According to r²SCAN, Al<sub>3</sub>Pd<sub>2</sub>RhHf<sub>3</sub> [P-62m, hexagonal] has a resistivity times mean free path along worst axis of 29.3 ×10⁻¹⁶ Ω m².

According to r²SCAN, the amorphous SiO<sub>2</sub>/HfO<sub>2</sub> interface modified by an oxide layer of 50 at.% Ba and 50 at.% Ca on a cation basis (remark: a learned potential made the glass) has a threshold shift of -1.09 V, an added thickness of 2.57 Å and an energy per cation from its crystalline oxide of -1.10 eV.

At the r²SCAN level, Rb3Ca(PO4)2 [C2/m] shows a nearest neighbours (P–O) of 1.54 Å, a nearest neighbours (Ca–O) of 2.33 Å and a nearest neighbours (Rb–O) of 2.77 Å.

At the r²SCAN level, Mn23C6 [Fm-3m] shows a mean Bader charge (Mn) of 0.38 e and a mean Bader charge (C) of -1.47 e.

At the r²SCAN level, SrK<sub>2</sub>P<sub>2</sub>O<sub>6</sub> [C2/m, monoclinic] (absolute temperature 300 K) shows a median free path (heat carriers) of 8.8 nm, a median speed (heat carriers) of 2.9 km/s and a median lifetime (heat carriers) of 2.9 ps.

At the r2SCAN+rVV10 level, C14H8ClCuN5O4 [Cc] shows a theoretical least direct gap of 1.95 eV.

According to SOGGA11, In2Sn2BiSb [Pm] has a density of states within about 0.4 eV of the Fermi level of 0.444 states/eV per atom.

According to r²SCAN, ordered Mg<sub>0.75</sub>Hg<sub>0.25</sub> [P6<sub>3</sub>/mmc, hexagonal] has a states at the Fermi level per eV per atom of its element (Hg 5d) of 0.011.

At the r2SCAN and r2SCAN+rVV10 level, CuC3N3H4Cl [P-1] shows a highest polar longitudinal frequency of 3260 cm-1.

According to r²SCAN, ScAg<sub>2</sub>F<sub>5</sub> [Immm, orthorhombic] (at 6 GPa) has a lattice constant a of 3.991 Å, a lattice constant b of 5.481 Å, a lattice constant c of 9.683 Å, a density of 5.577 g/cm³, a mean distance to the nearest neighbour of 2.090 Å and a shortest distance from F to its first shell of neighbours of 1.985 Å.

According to r²SCAN, β-Ga<sub>2</sub>O<sub>3</sub>(-201) contacted by Mo<sub>2</sub>B has an interface energy of 1.08 J/m².

At the r2SCAN+rVV10 shifted to the HSE06 gap level, Sm<sub>2</sub>NdK<sub>3</sub>Se<sub>6</sub> [C2/m, monoclinic] (remark: 4f levels left out) shows an onset of direct absorption at 1 per μm of 3.28 eV, a theoretical onset above band gap of 0.65 eV, an onset of direct absorption at 10 per μm of 3.40 eV, a direct absorption at 589 nm of 0.00 per μm and an efficiency of an ideal solar cell 0.5 μm thick by direct absorption of 1.9 %.

According to r²SCAN, Ni<sub>2</sub>CaSi [P6<sub>3</sub>/mmc, hexagonal] has a states at the Fermi level per eV per atom of its element (Ca 3d) of 0.27, a states at the Fermi level per eV per atom of its element (Ni 3d) of 0.52 and a states at the Fermi level per eV per atom of its element (Si 3p) of 0.42.

According to SevenNet-0 (machine-learned potential), ZnRuSc<sub>4</sub> [P4/mmm, tetragonal] (remark: doubtful: it relaxed to a cell whose proportions differ from the given one's by over 8%) has an elastic constant C11 of 100.7 GPa, an elastic constant C12 of 76.18 GPa, an elastic constant C13 of 62.76 GPa, an elastic constant C33 of 63.44 GPa and an elastic constant C44 of -13.35 GPa.

According to r2SCAN with HSE06 band edges, the Se<sub>i</sub> defect in ordered Mg<sub>0.125</sub>Zn<sub>0.875</sub>Se [F-43m, cubic] has a zero phonon line (electron capture at charge +1) of 2.14 eV, a relaxation energy (electron capture at charge +1) of 0.24 eV, a mean phonon energy (electron capture at charge +1) of 28 meV, a lower bound on the Huang Rhys factor (electron capture at charge +1) of 8.6, a classical barrier to nonradiative capture (electron capture at charge +1) of 3.80 eV and an emission peak if radiative (electron capture at charge +1) of 1.90 eV.

According to r2SCAN+rVV10, CdSrAsF [P4/nmm, tetragonal] has a net moment of 0.00 μB per atom.

At the r²SCAN level, Fe<sub>2</sub>YC<sub>2</sub> [Fddd, orthorhombic] shows a states at the Fermi level per eV per atom of its element (Y 4d) of 0.56, a states at the Fermi level per eV per atom of its element (Fe 3d) of 0.99 and a states at the Fermi level per eV per atom of its element (C 2p) of 0.17.

At the r²SCAN level, ZnYAsO [P4/nmm, tetragonal] shows a field gradient Vzz (As) of 1.90 ×10²¹ V/m², a field gradient's asymmetry (As) of 0.00, a quadrupole coupling size (As) of 14.3 MHz, a highest NQR line (As) of 7.16 MHz, a field gradient Vzz (O) of 0.55 ×10²¹ V/m² and a field gradient's asymmetry (O) of 0.00.

According to r²SCAN, Mn2Pt3Cu [Pmmm] has a states at the Fermi level per eV per atom of its element (Mn 3d) of 0.19, a states at the Fermi level per eV per atom of its element (Pt 5d) of 0.26 and a states at the Fermi level per eV per atom of its element (Cu 3d) of 0.18.

At the r²SCAN level, Cs2RbPa2O7 [I4/mmm] shows a permittivity at 633 nm (ε1) of 2.6 and a permittivity at 633 nm (ε2) of 0.90.

At the PET-MAD-S 1.6+D3(BJ) (machine-learned potential) level, BSF [Amm2, orthorhombic] (remark: without LO-TO splitting) shows a top optical phonon of 1337 cm⁻¹.

At the HSE06+SOC level, conduction electrons in anti-NiAs-type niobium(III) nitride shows a Seebeck coefficient at 300 K (doping 1e+18 per cm³) of 7 μV/K, a Seebeck coefficient at 300 K (doping 1e+19 per cm³) of 7 μV/K, a Seebeck coefficient at 300 K (doping 1e+20 per cm³) of 7 μV/K and a Seebeck coefficient at 300 K (doping 1e+21 per cm³) of 6 μV/K.

According to LDA, FeSi<sub>2</sub> (iron disilicide) [P4/mmm, tetragonal] (+2% axial strain in the [001] direction) has a lowest optical phonon at the zone centre (negative if imaginary) of 230.6 cm⁻¹.

According to SevenNet-l3i5 (machine-learned potential), ZrCu [Cm, monoclinic] (-4.5% axial strain in the [001] direction) has a volume of 17.7 Å³ per atom.

At the r²SCAN level, the AlIrSi (100) surface [Aea2, orthorhombic] shows a work function of 4.61 eV.

At the r²SCAN level, V<sub>4</sub>TaHf [F-43m, cubic] shows a log moment slope with log volume of 8.22 and a hydrostatic bulk modulus of 152 GPa.

At the r2SCAN+SOC level, ordered Rb<sub>0.5</sub>Na<sub>0.5</sub>BF<sub>4</sub> [R-3m, rhombohedral] shows a valence spin splitting of 0.00 meV, a valence spin splitting coefficient α of 0.00 eV Å, a conduction spin splitting of 0.00 meV and a conduction spin splitting coefficient α of 0.00 eV Å.

At the r²SCAN level, AlZnY [C2/m, monoclinic] shows a plasma frequency of 3.55 eV, a rms Fermi velocity of 4.72 ×10⁵ m/s, a resistivity times mean free path of 19.6 ×10⁻¹⁶ Ω m², a lowest plasma frequency of 3.33 eV, a highest plasma frequency of 3.92 eV and a resistivity times mean free path along best axis of 16.9 ×10⁻¹⁶ Ω m².

At the r²SCAN level, Ca<sub>3</sub>H<sub>5</sub>Cl [Cmcm, orthorhombic] shows an electron mass (along a) of 0.91 m_e, an electron mass (along b) of 1.2 m_e and an electron mass (along c) of 1.2 m_e.

At the LDA level, CaPbCdO2I2 [Cm] shows a theoretical band gap of 2.61 eV.

According to r2SCAN+rVV10, a ZrGe<sub>2</sub>(021) (Cmcm)/Pt(111) (Fm-3m) stack has a work of separation of 3.50 J/m², a shortest distance across of 2.35 Å and a contact potential of -1.19 eV.

According to r²SCAN, ordered Mg<sub>0.5</sub>Zn<sub>0.5</sub>S [Pmn2<sub>1</sub>, orthorhombic] (absolute temperature 300 K) has a lattice thermal conductivity (a) of 17 W/(m K), a lattice thermal conductivity (b) of 12 W/(m K) and a lattice thermal conductivity (c) of 15 W/(m K).